{"formula": "monoclinic indium gallium arsenide InGa2As3", "sg": "Cc", "xc": "r²SCAN + SOC", "remark": "The undoped crystal's own electrons and holes change the coefficient by 10 μV/K or more up to 10¹⁸ per cm³ at 900 K, and the second set's often at heavier doping and lower temperature too. Those values hang on the gap, and on giving electrons and holes the same relaxation time. r2SCAN usually makes a gap too narrow. HSE06 gives these bands a gap of 0.91 eV", "undoped Seebeck coefficient (best conducting, 300 K) [μV/K]": -734, "undoped Seebeck coefficient (best conducting, 600 K) [μV/K]": -353, "undoped Seebeck coefficient (best conducting, 900 K) [μV/K]": -227, "undoped Seebeck coefficient (second, 300 K) [μV/K]": -773, "undoped Seebeck coefficient (second, 600 K) [μV/K]": -366, "undoped Seebeck coefficient (second, 900 K) [μV/K]": -233}
{"formula": "trigonal InGeSe3", "sg": "P-31m", "xc": "HSE06 + SOC", "undoped Seebeck coefficient (900 K) [μV/K]": -527}